At the DFT-r2SCAN level, triclinic CdZn5S2Se4 (P1) (remark: without LO-TO splitting) shows a highest-frequency Γ mode without LO–TO splitting of 312 1/cm.

According to DFT-PBEsol, orthorhombic Sn2Y (131) (Cmcm) has a γ_surf of 0.96 J/m2.

According to DFT-r2SCAN, K2MgB4N4H20 (I41/a) has a total magnetic moment per atom of 0.00 Bohr magnetons per atom.

According to HSE06 with spin–orbit coupling, the AlSb–InxGa1−xSb (x = 0.1875) heterointerface, (001) orientation, at the in-plane lattice constant of In0.1875Ga0.8125Sb has a band offset CBM(In0.1875Ga0.8125Sb) − CBM(AlSb) of -0.661 eV, a band offset VBM(AlSb) − VBM(In0.1875Ga0.8125Sb) of -0.471 eV, a computed Eg(AlSb) of 1.504 eV and a computed Eg(In0.1875Ga0.8125Sb) of 0.372 eV.

According to DFT-r2SCAN, tetragonal ZnPd9Nb2 (P4/mmm) has a bare Drude plasma energy of 2.19 eV, a minimum principal-axis bare plasma energy ħω_p,min of 1.80 eV, a lowest plasmon energy ħω_pl of 9.07 eV, a solar absorptance αs (opaque) of 38 %, a daylight transmission at 10 nm thickness of 11 % and a hyperbolic window width of 0.00 eV.

According to r2SCAN+rVV10 with HSE06 band edges, a Ni atom occupying a Mg lattice site (Ni_Mg) in rhombohedral ordered MgBr0.5Cl1.5 (R-3m) (lattice site 9e (0.5, 0, 0), growth environment where the defect forms most readily) has a defect formation energy at the valence band maximum (q = +2) of -0.17 eV, a defect formation energy at the valence band maximum (q = +1) of -0.39 eV, a defect formation energy at the valence band maximum (q = 0) of 0.35 eV, a defect formation energy at the valence band maximum (q = -1) of 5.01 eV and a defect formation energy at the valence band maximum (q = -2) of 11.32 eV.

At the DFT-PBEsol level, V3CuN (Pm-3m) (on the lattice of Co3CuN) shows a lowest zone-center optical phonon frequency (negative if imaginary) of 206.0 1/cm.

According to r2SCAN+U, Ni3MoO6 (C2) has a largest site-resolved magnetic moment of 1.67 μ_B, a magnetisation μ0M of 0.00 T and an energy gain of the FM state over the most stable alternative spin configuration of -38 meV per magnetic atom.

At the DFT-r2SCAN level, monoclinic InBi3Se6 (010) (P21/m) (t_film = 4.1 Å) shows a valence band maximum below the vacuum level of 5.81 eV.

According to DFT-r2SCAN, orthorhombic In5Sb2PS3 (Pmm2) has a strong-absorption edge at α = 10 × 10⁴ cm⁻¹ of 2.132 eV, a reflectance R at λ = 589 nm of 28.98 %, an index of refraction n for 589 nm light of 3.262, a k (589 nm) of 0.455, an index of refraction n for 193 nm light of 1.337 and a k (193 nm) of 2.067.

According to DFT-HSE06, tetragonal Pt2BaP (I41/amd) has an electronic DOS in a window of about ±0.2 eV centered on the Fermi energy of 0.231 states/eV per atom, a Hill shear modulus of 22.34 GPa, an aggregate Young's modulus Y (VRH) of 61.95 GPa, a C11 of 148.2 GPa, a C12 of 32.38 GPa and a C13 of 68.51 GPa.

At the DFT-r2SCAN level, BiGaRh2S6 (P21/m) shows an E_hull of 3 meV atom⁻¹, an atomization energy per atom of 3.99 eV per atom, a crystal density of 5.61 g/cm³ and an E_form (SOC) of -0.595 eV per atom.

According to r2SCAN+rVV10, orthorhombic C4H11ClSi (Pna21) has an E_hull of 101 meV atom⁻¹, an atomization energy per atom of 3.93 eV per atom and a crystal density of 1.18 g/cm³.

According to DFT-r2SCAN, tetragonal PbPdTi (P-4) has a formation energy of -0.35 eV per atom.

According to DFT-r2SCAN, tetragonal Ni5ZrP (P4/mmm) has an ε″ (interband, 3 eV) of 16 and an ε″ (interband, 5 eV) of 8.2.

At the r2SCAN+U shifted to the HSE06 gap level, rhombohedral UHgK2I6 (R3) shows an ordinary index no at 589 nm (E ⊥ c) of 2.08 and a RI at 589 nm (along c) of 2.10.

At the DFT-r2SCAN level, Sr2Ga2SiO7 (P21) shows a crystal density of 4.47 g/cm³, a formation energy ΔEcp relative to the most competing phases of -28 meV atom⁻¹ and an atomization energy per atom of 5.64 eV per atom.

According to DFT-r2SCAN, PdCu on AlGaN2(0001) has an interfacial energy per unit area (γ_int) of 1.46 J/m2.

At the r2SCAN+rVV10 level, dehydroxylated pyrophyllite (Al2Si4O11) (P-1) shows an elastic stiffness C24 of 9.5 GPa, an elastic stiffness C25 of 5.6 GPa, an elastic stiffness C26 of -14.1 GPa, an elastic stiffness C34 of 0.0 GPa, an elastic stiffness C35 of 1.0 GPa and an elastic stiffness C36 of 4.0 GPa.

According to DFT-PBEsol, hexagonal Al3Au2Ba (P6/mmm) has a basal-plane ρλ of 14.20 10⁻¹⁶ Ω m², an out-of-plane (c-axis) ρλ product of 12.27 10⁻¹⁶ Ω m², a VRH Poisson's ratio of 0.287, a speed of sound (longitudinal, polycrystalline) of 4.119 km/s, a speed of sound (shear waves, polycrystal) of 2.251 km/s and a Debye temperature derived from elastic moduli of 272.1 K.

At the rev-vdW-DF2 level, trigonal Zn2Pt2LaMg (P-3m1) shows a volume per atom of 19.2 Å³ per atom.

At the DFT-r2SCAN level, orthorhombic AlCuBi2S5 (Cmc21) shows a number of electrons in occupied 3p states per S atom of 4.7 and an occupied S 3p band center relative to the valence band maximum of -3.59 eV.

At the r2SCAN+rVV10 level, rhombohedral ULaPb2S6 (R3) shows a maximum integrated spin magnetization within an atomic sphere of 1.20 μ_B.

According to DFT-r2SCAN, tetragonal AlGaZn2Ba (I4mm) has a Vzz(Ba) of 3.70 ×10²¹ V/m², an EFG asymmetry (Ba) of 0.00, a Ba quadrupolar coupling constant CQ (absolute value) of 21.1 MHz, a max. NQR freq. (Ba) of 10.6 MHz, a Vzz(Zn) of -2.13 ×10²¹ V/m² and an EFG asymmetry (Zn) of 0.01.